Computed values

Calculations on SrYB2O6 in R-3 with HISS yield a cell volume V (hexagonal axes) of 396.8 Å³, a number of formula units Z of 3 and a volume per atom of 13.23 Å³. With r²SCAN, we obtain for NaGa3Ge in P4/mmm a cell volume V of 202.9 Å³ and a number of formula units Z of 2. Calculations on Ru4NiPd3P4 in P-43m with BEEF-vdW yield a cell volume V (12 atoms) of 172.4 Å³. Calculations on UOS in P213 with r²SCAN yield a cell volume V of 224.0 Å³ and a number of formula units Z of 4. Calculations on Ho3Ge4Si in P-62c with r²SCAN yield a cell volume V of 332.2 Å³ and a number of formula units Z of 2. Calculations on LiScC in F-43m with PET-OMAD-S+D3(BJ) (machine-learned potential) yield a cell volume V (Z = 4) of 142.6 Å³. Calculations on Ca4ZnSn2 in R-3m with LDA yield a cell volume V (hexagonal axes) of 591.1 Å³ and a number of atoms in the cell of 21. Calculations on MoW2O9 in Cmmm with PET-OMat-S (machine-learned potential) yield a cell volume V (Z = 2) of 371.9 Å³ and a volume per atom of 15.50 Å³. With MACE-MPA-0 (machine-learned potential), we obtain for ZrIrCu in Cmcm a cell volume V of 201.5 Å³ and a number of formula units Z of 4. Calculations on Ba4Bi2Se in I4/mmm with HSE06 yield a cell volume V of 659.9 Å³ and a number of atoms in the cell of 14. With r²SCAN, we obtain for HfCuGa in P63mc a cell volume V (Z = 2) of 96.60 Å³. Calculations on CaNiSn2Ge in I4mm with GGA-PBEsol yield a cell volume V (10 atoms) of 213.6 Å³.